1. GaMn2Hf2 in P4/mbm: r2SCAN+SOC spin-only magnetisation 0.71 T
2. AlPtFe2 in P4/mmm: r2SCAN+SOC spin-only magnetisation 1.21 T
3. PtNi6Co5 in Cmmm: r2SCAN+SOC spin-only magnetisation 1.27 T
4. V4NaO8 in Cm: r2SCAN+SOC spin-only magnetisation 0.40 T
5. Ni7Co3 in C2/m: r2SCAN+SOC spin-only magnetisation 1.18 T
6. Heusler GaTaCo2: r2SCAN+SOC spin-only magnetisation 0.45 T
7. GaCo4Ge3 in R3: r2SCAN+SOC spin-only magnetisation 0.36 T
8. Ga2Ni9Te in P4/mmm: r2SCAN+SOC spin-only magnetisation 0.16 T
9. Pt9Mn2As in P4/mmm: r2SCAN+SOC spin-only magnetisation 0.64 T
10. Ni14TiSb in P4/mmm: r2SCAN+SOC spin-only magnetisation 0.43 T
11. BiNi9Mn2 in P4/mmm: r2SCAN+SOC spin-only magnetisation 0.97 T
12. Ni5Fe2 in C2/c: r2SCAN+SOC spin-only magnetisation 1.45 T
13. Fe5VHf4 in P4/mmm: r2SCAN+SOC spin-only magnetisation 0.19 T
14. MnZr3Sc3Te2 in P-62m: r2SCAN+SOC spin-only magnetisation 0.18 T
15. Al4NiMn3 in P4/mmm: r2SCAN+SOC spin-only magnetisation 0.33 T
16. RhMnCrSi in F-43m: r2SCAN+SOC spin-only magnetisation 0.46 T
17. Sn2Cu5Mn in P4/mmm: r2SCAN+SOC spin-only magnetisation 0.39 T
18. NiCoLaGe2 in I-4m2: r2SCAN+SOC spin-only magnetisation 0.22 T
19. Ni12Mn3Cr in P4/mmm: r2SCAN+SOC spin-only magnetisation 1.31 T